Computed values

Compound  Symmetry  Theory  Result
orthorhombic Ca$_{2}$Cu$_{2}$Pd  #71  r2SCAN  maximum ρλ over the transport axes 18.8 ×10⁻¹⁶ Ω m²
monoclinic F$_{6}$SnW  #15  r2SCAN+U  energy above the convex hull 0.0 meV atom⁻¹; D$_{calc}$ 5.50 g/cc